* Be$_{3}$Zr/amorphous ZrO$_{2}$: r2SCAN with HSE06 band edges (remark: a learned potential made the glass; doubtful) hole barrier 4.182 eV
* largely disordered Zr$_{3}$Cr/amorphous HfO$_{2}$, interfacial oxygen 4.5 nm⁻²: r2SCAN with HSE06 band edges (remark: a learned potential made the glass; doubtful) hole barrier 4.396 eV
* NbRh on amorphous ZrO2: r2SCAN with HSE06 band edges (remark: a learned potential made the glass; doubtful) hole barrier 3.83 eV
* Pd$_{3}$Sn(111) on top of Ge$_{4}$As$_{2}$Te$_{7}$(0001): r2SCAN+rVV10 with HSE06 band edges (remark: this method failed a lab check: a barrier's change between two metals on one substrate) hole barrier 0.08 eV
* crystalline WAlN$_{2}$/amorphous HfO$_{2}$: r2SCAN with HSE06 band edges (remark: a learned potential made the glass; doubtful) hole barrier 4.059 eV
* amorphous Al0.9Si0.1O1.33N0.15 on GaN: r2SCAN with hybrid band edges (remark: a learned potential made the glass) hole barrier 0.878 eV
* crystalline MoZrN$_{2}$/amorphous ZrO$_{2}$, interfacial oxygen 4.5 nm⁻²: r2SCAN with HSE06 band edges (remark: a learned potential made the glass; doubtful) hole barrier 3.313 eV
* crystalline Hf$_{3}$Tl/amorphous Al$_{2}$O$_{3}$: r2SCAN with HSE06 band edges (remark: a learned potential made the glass; doubtful) hole barrier 4.641 eV
* crystalline HfTi/amorphous Al$_{2}$O$_{3}$, interfacial oxygen 2 nm⁻²: r2SCAN with HSE06 band edges (remark: a learned potential made the glass; doubtful) hole barrier 4.566 eV
* Pt$_{3}$Co/amorphous HfSiO$_{4}$: r2SCAN with HSE06 band edges (remark: a learned potential made the glass; doubtful) hole barrier 3.46 eV
* amorphous Zn$_{0.8}$Sr$_{0.2}$O in contact with GaN: r2SCAN with hybrid band edges (remark: a learned potential made the glass) hole barrier 0.557 eV
* largely disordered AlPt on amorphous HfO2 with 2 O/nm² between them: r2SCAN with HSE06 band edges (remark: a learned potential made the glass; doubtful) hole barrier 3.97 eV
* Re3Pb on amorphous HfO2: r2SCAN with HSE06 band edges (remark: a learned potential made the glass; doubtful) hole barrier 3.392 eV
* crystalline Cu$_{3}$Ru/amorphous Al$_{2}$O$_{3}$, interfacial oxygen 4.5 nm⁻²: r2SCAN with HSE06 band edges (remark: a learned potential made the glass; doubtful) hole barrier 2.541 eV
* amorphous Si0.9B0.1O1.95 on GaN: r2SCAN with hybrid band edges (remark: a learned potential made the glass) hole barrier 2.81 eV
* largely disordered CaZr/amorphous HfO$_{2}$, interfacial oxygen 2 nm⁻²: r2SCAN with HSE06 band edges (remark: a learned potential made the glass; doubtful) hole barrier 4.61 eV
* largely disordered RuSr on amorphous Al2O3: r2SCAN with HSE06 band edges (remark: a learned potential made the glass; doubtful) hole barrier 5.06 eV
* crystalline V3HfC4 on amorphous HfSiO4 with 2 O/nm² between them: r2SCAN with HSE06 band edges (remark: a learned potential made the glass; doubtful) hole barrier 3.549 eV
* amorphous Ba$_{0.5}$Si$_{0.5}$O$_{0.91}$N$_{0.39}$ in contact with GaN: r2SCAN with hybrid band edges (remark: a learned potential made the glass) hole barrier -0.104 eV
* La3Cd on amorphous HfO2: r2SCAN with HSE06 band edges (remark: a learned potential made the glass; doubtful) hole barrier 4.616 eV
* amorphous In$_{0.8}$La$_{0.2}$O$_{1.5}$ in contact with 4H-SiC: r2SCAN with hybrid band edges (remark: a learned potential made the glass) hole barrier 2.135 eV
* amorphous Ta$_{0.6}$Ho$_{0.4}$O$_{2.1}$ in contact with 4H-SiC: r2SCAN with hybrid band edges (remark: a learned potential made the glass; 4f levels left out) hole barrier 2.368 eV
* amorphous B0.7Sc0.3O1.5 on 4H-SiC: r2SCAN with hybrid band edges (remark: a learned potential made the glass) hole barrier 3.293 eV
* V$_{3}$Co/amorphous ZrO$_{2}$: r2SCAN with HSE06 band edges (remark: a learned potential made the glass; doubtful) hole barrier 3.945 eV